Simulation summary

- GaVF$_{6}$ (R-3, rhombohedral): r2SCAN+rVV10 unit cell volume (hexagonal axes, Z = 3) 277.0 Å³
- Rb$_{2}$SrCa$_{6}$ (P-3m1, trigonal): r2SCAN+rVV10 unit cell volume 454.2 Å³, number of formula units Z 1
- Ba3TiO5 (P4/ncc): r2SCAN unit cell volume 644.0 Å³, number of formula units Z 4, volume per atom 17.89 Å³
- IrRu$_{3}$ (P6$_{3}$/mmc, hexagonal): r2SCAN unit cell volume 109.7 Å³, number of formula units Z 2, volume per atom 13.72 Å³
- GdIr$_{4}$B$_{5}$ (P-4, tetragonal): r2SCAN unit cell volume 251.6 Å³, number of atoms in the cell 20
- CsNdTe$_{2}$ (R-3m, rhombohedral): MACE-MPA-0 (machine-learned potential) unit cell volume (hexagonal axes, Z = 3) 514.2 Å³
- TlScS$_{2}$ (P6$_{3}$/mmc, hexagonal): PET-OMAD-S (machine-learned potential) unit cell volume 177.2 Å³, number of atoms in the cell 8
- Ti$_{15}$WSi$_{16}$ (Cm, monoclinic): r2SCAN unit cell volume 937.6 Å³, number of atoms in the cell 64, volume per atom 14.65 Å³